Computed values

compound & symmetry & method & remark & net moment [μB/formula unit] \\
\hline
α-La2S3 & - & r2SCAN+rVV10 & - & 0.00 \\
Sr7H12Br2 & P-6 & r²SCAN & - & 0.00 \\
Hf2TaV3C4 & P-3m1 & WC & another spin order may be lower & 2.0 \\
MgRuB2 & Pnma, orthorhombic & r²SCAN & - & 0.00 \\
Ba3Fe2RuO9 & R3m, rhombohedral & r²SCAN & - & 0.00 \\
MgMnIr2 & R-3m & HSE06 & - & 0.00 \\
YBi2O3Cl3 & P4/nmm, tetragonal & HSE06 & - & 0.00 \\
BeNiGe2O6 & C2/c, monoclinic & r2SCAN+U & - & 0.00 \\
Fr3NbF7 & Cm, monoclinic & r²SCAN & - & 1.00 \\
RuTiV2O8 & Cm, monoclinic & PBEsol & - & 0.27 \\
cubic KOsO3 & - & PBE & - & 0.28 \\
Ca2CrOsO6 & R-3, rhombohedral & r2SCAN+rVV10 & - & 0.00 \\
POBr3 & Pnma & r2SCAN+D4 & - & 0.00 \\
TlY3O6 & R-3 & r²SCAN & - & 0.00 \\
ZnMn4FeN6 & C2/m, monoclinic & r²SCAN & - & 0.00 \\
NaNpO2(AsO4) & P-1, triclinic & r²SCAN & - & 1.00 \\